Within PBEsol+DMFT, a tungsten substitutional on iron in L12 Pd3Fe (1 in 8) is found to have a largest lasting moment of a d shell in the paramagnet of 3.031 μB and a largest instantaneous moment of a d shell of 3.138 μB.
MoLaGeN in #129 was studied in PBEsol+DMFT, where its largest lasting moment of a d shell in the paramagnet equals 0.137 μB, its largest instantaneous moment of a d shell equals 1.727 μB and its mass enhancement of the quasiparticles equals 1.108.
ZnPdC4N4 in #132 (at 3 GPa) was studied in PBEsol+DMFT, where its largest lasting moment of a d shell in the paramagnet equals 0.000 μB and its largest instantaneous moment of a d shell equals 0.839 μB.
InNiZrLi in #129 was studied in PBEsol+DMFT, where its largest lasting moment of a d shell in the paramagnet equals 0.057 μB, its largest instantaneous moment of a d shell equals 1.055 μB and its mass enhancement of the quasiparticles equals 1.112.
Within PBEsol+DMFT, PdMnYP2 in #119 (on the lattice of YMnNiP2) is found to have a largest lasting moment of a d shell in the paramagnet of 0.761 μB, a largest instantaneous moment of a d shell of 2.011 μB and a mass enhancement of the quasiparticles of 1.583.
Ba2SrRuS6 in R-3 was studied in PBEsol+DMFT, where its largest lasting moment of a d shell in the paramagnet equals 1.371 μB and its largest instantaneous moment of a d shell equals 1.990 μB.
Within PBEsol+DMFT, NiMg in #123 is found to have a largest lasting moment of a d shell in the paramagnet of 0.055 μB, a largest instantaneous moment of a d shell of 0.859 μB and a mass enhancement of the quasiparticles of 1.245.
Ni7PtCuFe3 in #47 was studied in PBEsol+DMFT, where its largest lasting moment of a d shell in the paramagnet equals 2.598 μB and its largest instantaneous moment of a d shell equals 2.796 μB.
AlRuCrHf in #216 (+1.6% biaxial strain in the (111) plane) was studied in PBEsol+DMFT, where its largest lasting moment of a d shell in the paramagnet equals 3.136 μB and its largest instantaneous moment of a d shell equals 3.422 μB.
B2 AlFe (+3% shear strain between [001] and [110]) was studied in PBEsol+DMFT, where its largest lasting moment of a d shell in the paramagnet equals 0.584 μB, its largest instantaneous moment of a d shell equals 1.728 μB and its mass enhancement of the quasiparticles equals 1.737.
Within PBEsol+DMFT, MnKCl3 in #221 is found to have a largest lasting moment of a d shell in the paramagnet of 4.853 μB and a largest instantaneous moment of a d shell of 4.868 μB.
Within PBEsol+DMFT, Ga3NiPt2Zr3 in #189 is found to have a largest lasting moment of a d shell in the paramagnet of 0.038 μB, a largest instantaneous moment of a d shell of 1.023 μB and a mass enhancement of the quasiparticles of 1.029.
Within PBEsol+DMFT, CuCoPtTi in #47 is found to have a largest lasting moment of a d shell in the paramagnet of 0.053 μB, a largest instantaneous moment of a d shell of 1.591 μB and a mass enhancement of the quasiparticles of 1.204.
NiCoZr2 in #11 (at 8 GPa) was studied in PBEsol+DMFT, where its largest lasting moment of a d shell in the paramagnet equals 0.052 μB, its largest instantaneous moment of a d shell equals 1.413 μB and its mass enhancement of the quasiparticles equals 1.091.
Mo3Te5Se in #146 was studied in PBEsol+DMFT, where its largest lasting moment of a d shell in the paramagnet equals 0.071 μB and its largest instantaneous moment of a d shell equals 1.812 μB.
Within PBEsol+DMFT, GaFe6Si in #187 is found to have a largest lasting moment of a d shell in the paramagnet of 1.262 μB, a largest instantaneous moment of a d shell of 2.087 μB and a mass enhancement of the quasiparticles of 3.147.
Within PBEsol+DMFT, V2CuS6 in #12 is found to have a largest lasting moment of a d shell in the paramagnet of 0.112 μB, a largest instantaneous moment of a d shell of 1.746 μB and a mass enhancement of the quasiparticles of 1.077.
Ni5Pt2Fe2 in #12 was studied in PBEsol+DMFT, where its largest lasting moment of a d shell in the paramagnet equals 2.461 μB and its largest instantaneous moment of a d shell equals 2.726 μB.
rhombohedral perovskite CuLaO3 (-1.2% uniaxial strain along [0001]) was studied in PBEsol+DMFT, where its largest lasting moment of a d shell in the paramagnet equals 0.112 μB, its largest instantaneous moment of a d shell equals 0.940 μB and its mass enhancement of the quasiparticles equals 1.312.
the Co4NbTi5(1 1 0) surface in #123 (6.3 Å film) was studied in PBEsol+DMFT, where its largest lasting moment of a d shell in the paramagnet equals 0.338 μB, its largest instantaneous moment of a d shell equals 1.806 μB and its mass enhancement of the quasiparticles equals 1.352.
Au2Ti in #139 was studied in PBEsol+DMFT, where its largest lasting moment of a d shell in the paramagnet equals 0.414 μB, its largest instantaneous moment of a d shell equals 1.687 μB and its mass enhancement of the quasiparticles equals 1.474.
Al5IrFe4 in #123 (+1.6% biaxial strain in the (001) plane, other dimensions held) was studied in PBEsol+DMFT, where its largest lasting moment of a d shell in the paramagnet equals 0.676 μB, its largest instantaneous moment of a d shell equals 1.764 μB and its mass enhancement of the quasiparticles equals 1.728.
Within PBEsol+DMFT, RhIrMn3Te8 in #8 (at 4 GPa) is found to have a largest lasting moment of a d shell in the paramagnet of 3.240 μB and a largest instantaneous moment of a d shell of 3.426 μB.
Co2MnGe in #225 (+3% biaxial strain in the (001) plane, other dimensions held) was studied in PBEsol+DMFT, where its largest lasting moment of a d shell in the paramagnet equals 3.473 μB and its largest instantaneous moment of a d shell equals 3.642 μB.
Al3Zn3Ti2 in #47 was studied in PBEsol+DMFT, where its largest lasting moment of a d shell in the paramagnet equals 0.159 μB, its largest instantaneous moment of a d shell equals 1.699 μB and its mass enhancement of the quasiparticles equals 1.151.
A manganese substitutional on cobalt (site 1 of 2) in NiCo2Fe13 in #123 (1 in 4) was studied in PBEsol+DMFT, where its largest lasting moment of a d shell in the paramagnet equals 2.747 μB and its largest instantaneous moment of a d shell equals 3.174 μB.
Within PBEsol+DMFT, CdTi2Sc2Sb in #107 is found to have a largest lasting moment of a d shell in the paramagnet of 0.626 μB, a largest instantaneous moment of a d shell of 1.788 μB and a mass enhancement of the quasiparticles of 1.350.
Within PBEsol+DMFT, the neutral nickel vacancy (site 1 of 2) in Ni2ScAsO6 in #146 (40-atom cell) is found to have a largest lasting moment of a d shell in the paramagnet of 1.794 μB and a largest instantaneous moment of a d shell of 1.877 μB.
FeBaS2O8 in #164 (+1.5% uniaxial strain along [0001], other dimensions held) was studied in PBEsol+DMFT, where its largest lasting moment of a d shell in the paramagnet equals 3.874 μB and its largest instantaneous moment of a d shell equals 3.890 μB.
Cu2Co in #187 was studied in PBEsol+DMFT, where its largest lasting moment of a d shell in the paramagnet equals 1.021 μB, its largest instantaneous moment of a d shell equals 1.659 μB and its mass enhancement of the quasiparticles equals 2.851.
Within PBEsol+DMFT, L12 Pt3Ti in #221 is found to have a largest lasting moment of a d shell in the paramagnet of 0.098 μB, a largest instantaneous moment of a d shell of 1.554 μB and a mass enhancement of the quasiparticles of 1.080.
Within PBEsol+DMFT, Au5Cr in #12 is found to have a largest lasting moment of a d shell in the paramagnet of 4.483 μB and a largest instantaneous moment of a d shell of 4.545 μB.